{"compound": "Cs₂NH₅", "space_group": "Cm", "method": "GGA-PBEsol", "formation enthalpy [eV atom⁻¹]": -0.30}
{"compound": "CaY₆S₈", "space_group": "Fm3̄m", "method": "r²SCAN", "average QTAIM atomic volume of Ca [Å³]": 12.3, "average QTAIM atomic volume of Y [Å³]": 15.1, "average QTAIM atomic volume of S [Å³]": 29.2}
{"compound": "HfPdAl2", "space_group": "Cmcm", "method": "r²SCAN", "DOS at the Fermi level (SOC included) [per eV per atom]": 0.33}
{"compound": "La₅Ir₂Cu", "space_group": "I4/mcm", "method": "r²SCAN", "copper 3d occupation number per atom": 9.7, "occupied Cu 3d band centre relative to EF [eV]": -2.74}
{"compound": "film of CuAu-I-type MnPt (110) on β-BiF₃ (101)", "method": "r²SCAN+rVV10", "shortest interfacial contact distance [angstrom]": 1.97, "dipole potential step across the interface [eV]": -0.86}
{"compound": "YScTa2N4O2", "space_group": "Cm", "method": "r²SCAN", "hole eff. mass (directional harmonic avg.) [m_0]": 1.363}
{"compound": "SrCrF₆", "space_group": "C2/m", "method": "r²SCAN+U", "chromium site moment [μ_B]": 1.62}
{"compound": "diamond (carbon)", "system": "beryllium–phosphorus complex (BeC–PC)", "method": "HSE06", "net spin magnetic moment ms at defect charge +1 [μ_B]": 0, "net spin magnetic moment ms at defect charge 0 [μ_B]": 1, "net spin magnetic moment ms at defect charge -1 [μ_B]": 0}
{"compound": "V₅Al₂C₃", "space_group": "R3̄m", "method": "r²SCAN", "mean imaginary dielectric constant ε₂ due to interband transitions at wavelengths of 800 to 2500 nm": 28}
{"compound": "CrSCl (chromium sulfide chloride)", "system": "2D slab, 2L, parallel, top-layer Cl over bottom-layer Cr", "method": "LDA (VWN)", "maximum atom-resolved spin moment [μ_B]": 2.796}
{"compound": "KVO₂(SeO₄)·H₂O", "space_group": "P2₁/c", "method": "r²SCAN", "E_hull [meV atom⁻¹]": 8, "E_coh [eV atom⁻¹]": 4.26, "calculated density [g/cc]": 3.16}
{"compound": "Y3CuSiS7", "space_group": "P63", "system": "Si on Cu's site", "method": "r²SCAN with HSE06 band edges", "remark": "further charges may be stable", "PL band width W(300 K) for hole capture by the +1 state [eV]": 0.36}
{"compound": "CuAl6(PO4)4(OH)8·4H2O", "space_group": "P-1", "method": "r²SCAN", "spacing between the uppermost valence band and the next one of like spin [eV]": 0.15, "separation of the valence-band edges of the two spin channels [eV]": 0.09}
{"compound": "Sr3HfTi2O9", "space_group": "P-3m1", "system": "(10-10) surface, ending in half a plane of O over SrTiO, 2 O and SrHfO", "method": "r²SCAN", "surface energy σ [J m-2]": 1.14}
{"compound": "Mn₅Rh₆Si", "space_group": "Immm", "method": "r²SCAN", "manganese 3d occupation number per atom": 5.5, "occupied Mn 3d band centre relative to EF [eV]": -2.80, "rhodium 4d occupation number per atom": 8.5, "occupied Rh 4d band centre relative to EF [eV]": -2.81, "silicon 3p occupation number per atom": 2.8, "occupied Si 3p band centre relative to EF [eV]": -4.57}
{"compound": "Cs₃RbTc₂O₈", "space_group": "C2/m", "method": "r²SCAN", "μ0M [T]": 0.075}